Calculated properties

NbCuIn2 (space group P4/mmm); DFT (r2SCAN); E_f -0.02 eV/atom
cubic RhLiCu₄ (space group F-43m, cubic); PET-MAD-S 1.6 (machine-learned potential); E_f 0.02 eV/atom
AgCuS (space group Pnma); DFT (r2SCAN); E_f -0.18 eV/atom
tetragonal SrCu₂S₂ (space group I4₁/amd, tetragonal); DFT (r2SCAN); E_f -1.08 eV/atom
hexagonal Hf₄AuHgC₂ (space group P-6m2, hexagonal); DFT (PBEsol); E_f -0.74 eV/atom
Pt2SnO6 (space group P21/c); hybrid DFT (HSE06); E_f -0.88 eV/atom
orthorhombic LaMgZn₂ (space group Amm2, orthorhombic); DFT (PBEsol); E_f -0.18 eV/atom
α′-gallium sesquisulfide (space group Cc, monoclinic); HSE06+D3; E_f -0.81 eV/atom; vs lab value: formation enthalpy -122.8 kcal/mol (298 K)
SrMgHgF6 (space group P-31c); DFT (r2SCAN); E_f -3.17 eV/atom
orthorhombic Ba₅Ga₆O₁₄ (space group Cmc2₁, orthorhombic); hybrid DFT (HSE06); E_f -2.36 eV/atom
BaVC (space group Cm); DFT (r2SCAN); E_f -0.34 eV/atom
monoclinic Ni₂CoSe₄ (space group C2/m, monoclinic); DFT (r2SCAN); E_f -0.31 eV/atom
tetragonal SmZrSn (space group P4/nmm, tetragonal); DFT (r2SCAN); E_f -0.69 eV/atom
monoclinic PdAgSb₄ (space group P2₁/c, monoclinic); DFT (r2SCAN); E_f -0.09 eV/atom
orthorhombic Ba₇CoV₆O₂₁Cl₄ (space group Cmcm, orthorhombic); r²SCAN+U; E_f -2.83 eV/atom
tetragonal LiCeOS (space group P4/nmm, tetragonal); DFT (r2SCAN); E_f -2.67 eV/atom
TiRhP (space group P-62m); DFT (r2SCAN); E_f -1.20 eV/atom
monoclinic Nb₂Mo₅W₅ (space group P2/c, monoclinic), 2/2 SL; DFT (r2SCAN); E_f -0.05 eV/atom
tetragonal Ti₅Co₄Rh (space group P4/mmm, tetragonal); DFT (r2SCAN); E_f -0.49 eV/atom
tetragonal SrAu₂ZnGa (space group I-4m2, tetragonal); TM; E_f -0.44 eV/atom
Y4P3Sb (space group Cmmm); DFT (r2SCAN); E_f -1.72 eV/atom
monoclinic Ca₇Cu₁₇O₂₄ (space group Pm, monoclinic); DFT (r2SCAN); E_f -1.46 eV/atom
Ta2W3Ti4 (space group P-3m1); MACE-MPA-0 (machine-learned potential); E_f 0.04 eV/atom
tetragonal LaYRu₄Si₄ (space group P4mm, tetragonal); DFT (r2SCAN); E_f -0.81 eV/atom
tetragonal SrCa₂LaPd (space group P4/mmm, tetragonal); DFT (r2SCAN); E_f -0.31 eV/atom
orthorhombic LuAlTa₂N₄O₂ (space group Fmm2, orthorhombic); DFT (r2SCAN); E_f -1.64 eV/atom
rhombohedral Ba₂SrCa₃As₆ (space group R32, rhombohedral); PET-MAD-S 1.6+D3(BJ) (machine-learned potential); E_f -1.31 eV/atom
Cs2LiTlBi2 (space group Ibam); r²SCAN+rVV10; E_f -0.48 eV/atom
tetragonal PrNiB₄ (space group I4/mmm, tetragonal); DFT (r2SCAN); E_f -0.56 eV/atom
orthorhombic TiMoPt₂ (space group Pmmn, orthorhombic); DFT (r2SCAN); E_f -0.63 eV/atom
orthorhombic Ba₄RuIr₂O₁₀ (space group Cmc2₁, orthorhombic); DFT (r2SCAN); E_f -2.05 eV/atom
tetragonal CrFePd₁₄ (space group P4/mmm, tetragonal); DFT (r2SCAN); E_f -0.09 eV/atom